Simulation summary

With r²SCAN, we obtain for IrAlSi in Aea2 a volume of the conventional unit cell (48 atoms) of 710.9 Å³.
With r²SCAN, we obtain for Co₈Ni in I4/mmm a cell volume V of 194.8 Å³, a number of atoms in the cell of 18 and a volume per atom of 10.82 Å³.
With r²SCAN+rVV10, we obtain for Cr₂Co in Fd3̄m a unit cell volume of 267.1 Å³, a number of formula units Z of 8 and a volume per atom of 11.13 Å³.
Calculations on Na2Mg2SbP in Cm with r²SCAN yield a cell volume V of 682.1 Å³, a number of atoms in the cell of 24 and a volume per atom of 28.42 Å³.
Calculations on BCT-zinc(II) oxide with MACE-MPA-0 (machine-learned potential) yield a unit cell volume (8 atoms) of 104.3 Å³.
Calculations on NaBaAgHfS₄ in I4̄ with MACE-MPA-0 (machine-learned potential) yield a unit cell volume (Z = 2) of 425.4 Å³.
Calculations on Y₄Pd₃Pb₄ in R3 with r²SCAN yield a unit cell volume (hexagonal axes) of 874.2 Å³, a number of atoms in the cell of 33 and a volume per atom of 26.49 Å³.
With MACE-MPA-0 (machine-learned potential), we obtain for MoCoSi₂ in P4/mmm a unit cell volume (Z = 1) of 48.60 Å³ and a volume per atom of 12.15 Å³.
With r²SCAN, we obtain for MoCu₆Al in P4/mmm a volume of the conventional unit cell (8 atoms) of 99.99 Å³ and a volume per atom of 12.50 Å³.
Calculations on ScNiO₃ in R3c with GGA-PBEsol yield a volume of the unit cell (hexagonal axes) of 299.5 Å³ and a number of atoms in the cell of 30.
With r²SCAN, we obtain for CaLiP in P6₃/mmc a volume of the unit cell (Z = 2) of 115.7 Å³.
With r²SCAN+U, we obtain for Ra3CaU2O9 in P-3m1 a unit cell volume (15 atoms) of 259.1 Å³ and a volume per atom of 17.27 Å³.
Calculations on PbSb2O6 in P-31m with LDA yield a conventional cell volume of 126.8 Å³ and a number of atoms in the cell of 9.
Calculations on zinc silicate in I4̄2d with r²SCAN yield a unit-cell volume of 316.7 Å³ and a number of formula units Z of 4.
Calculations on Hf₂Zr₂N₃ in I4/mmm with MACE-MPA-0 (machine-learned potential) yield a volume of the conventional unit cell (14 atoms) of 190.1 Å³.
With PBE+U, we obtain for cubic perovskite strontium hafnate a unit-cell volume of 71.79 Å³ and a number of formula units Z of 1.
With r²SCAN, we obtain for TaNb₂Co₉ in R3̄m a conventional cell volume (hexagonal axes) of 427.3 Å³, a number of formula units Z of 3 and a volume per atom of 11.87 Å³.
Calculations on Ca2PtO4 in Cmmm with BEEF-vdW yield a unit-cell volume of 210.1 Å³ and a number of atoms in the cell of 14.
Calculations on ordered W₀.₅Mo₀.₅ in Cmmm with rev-vdW-DF2 yield a conventional cell volume (4 atoms) of 63.05 Å³ and a volume per atom of 15.76 Å³.
Calculations on ordered Bi₂Mo₀.₅W₀.₅O₆ in Cm with PET-OMat-S+D3(BJ) (machine-learned potential) yield a unit-cell volume of 503.2 Å³ and a number of atoms in the cell of 36.
Calculations on boron nitride in Fmm2 with rev-vdW-DF2 yield a unit cell volume (8 atoms) of 72.11 Å³.
Calculations on LiUOsO6 in P-31c with r²SCAN+U yield a cell volume V of 205.7 Å³ and a number of atoms in the cell of 18.
Calculations on Cu2RhAl3 in P4/mmm with MACE-MPA-0 (machine-learned potential) yield a cell volume (6 atoms) of 79.28 Å³.
Calculations on CdO in P3m1 with rev-vdW-DF2 yield a volume of the unit cell (10 atoms) of 166.9 Å³.
With TM, we obtain for Sr₃ZnMg₃Si₂ in P6̄2m a unit cell volume of 227.5 Å³ and a number of formula units Z of 1.
With GGA-PBEsol, we obtain for La₃PS₂ in Immm a unit cell volume (12 atoms) of 302.7 Å³.
Calculations on ZrTiZnGa in I4̄m2 with r²SCAN+SOC yield a unit cell volume of 135.2 Å³ and a number of formula units Z of 2.
Calculations on In2SSe2 in C2/m with LDA yield a volume of the unit cell of 488.1 Å³, a number of atoms in the cell of 20 and a volume per atom of 24.41 Å³.
With PET-MAD-S 1.6 (machine-learned potential), we obtain for cristobalite-type aluminium phosphate in I4̄ a conventional cell volume of 185.7 Å³ and a number of formula units Z of 2.
With GGA-PBEsol, we obtain for zinc telluride in P6₄22 a unit cell volume of 150.7 Å³ and a number of formula units Z of 3.
Calculations on SRO in Pnma with SevenNet-l3i5 (machine-learned potential) yield a unit-cell volume of 252.0 Å³ and a number of formula units Z of 4.
With HSE, we obtain for ordered Mg₀.₅Cd₀.₅Se in I4̄2d a unit cell volume of 442.0 Å³ and a number of atoms in the cell of 16.